* KRbLi2I4 (Amm2): PBEsol+D3 cell volume 578.2 Å³, number of formula units Z 2, volume per atom 36.14 Å³
* orthorhombic O5SbV (P2_12_12_1, #19): r2SCAN cell volume 426.7 Å³, number of atoms in the cell 28, volume per atom 15.24 Å³
* tetragonal Sc-Li-Zn compound Sc4Li3Zn (P4/mmm, #123): optB88-vdW cell volume (8 atoms) 159.9 Å³, volume per atom 19.98 Å³
* orthorhombic Be2Cd3SSe4 (Imm2, #44): r2SCAN cell volume 459.7 Å³, number of formula units Z 2
* monoclinic Ba3SrAg4Se6 (barium strontium silver selenide) (Cm, #8): N12 cell volume 759.6 Å³, number of atoms in the cell 28
* Ge3Te4 (R-3m): r2SCAN+rVV10 cell volume (hexagonal axes) 575.5 Å³, number of formula units Z 3, volume per atom 27.40 Å³
* CeCuAl3 (I4mm): r2SCAN cell volume 189.9 Å³, number of atoms in the cell 10
* hexagonal RbI (rubidium iodide) (P6_3/mmc, #194): r2SCAN cell volume (Z = 2) 253.4 Å³, volume per atom 63.34 Å³
* Ca3IrAl3Si2 (P-62m): rVV10 cell volume (Z = 1) 180.5 Å³
* Co3RuAl4 (Im-3m): MACE-MPA-0 (machine-learned potential) cell volume 194.9 Å³, number of formula units Z 2
* orthorhombic LuIrB4 (lutetium iridium boride) (Pbam, #55): r2SCAN cell volume (Z = 4) 238.6 Å³
* cubic NiRh2S4 (nickel rhodium sulfide) (Fd-3m, #227): r2SCAN cell volume 903.3 Å³, number of formula units Z 8
* monoclinic Au2P3 (gold phosphide) (C2/m, #12): PBEsol cell volume 371.1 Å³, number of formula units Z 4
* cubic Cs3LaCl6 (cesium lanthanum chloride) (Fm-3m, #225): r2SCAN0 cell volume 1747 Å³, number of formula units Z 4
* tetragonal Ca-Au-Cu compound Ca2AuCu (P4/mmm, #123): LDA cell volume 83.57 Å³, number of formula units Z 1
* cubic Ti-Co-Cu compound TiCoCu4 (F-43m, #216): MACE-MPA-0 (machine-learned potential) cell volume 300.6 Å³, number of formula units Z 4